compound; symmetry; method; remark; result
cubic RhPt3; Pm-3m, #221; LDA; -; calculated band gap 0.00 eV
triclinic Cd2Re2O9; P1, #1; r²SCAN; -; "density 6.24 g/cm³; cohesive energy 4.85 eV/atom"
cubic Ba2MgMoO6; Fm-3m, #225; r2SCAN+rVV10 with independent particles and HSE06's gap, where absorption reaches 1 per μm; by direct transitions alone, 0.32 eV above the indirect gap; photon energy at which absorption reaches 1 per μm 3.79 eV
trigonal Y3Cl7; P3m1, #156; r2SCAN+D4; -; exfoliation energy 7.4 meV/Å²